{"formula": "Ca3BiBr3", "sg": "Pm-3m", "xc": "r²SCAN+rVV10", "volume per atom [Å³/atom]": 32.6}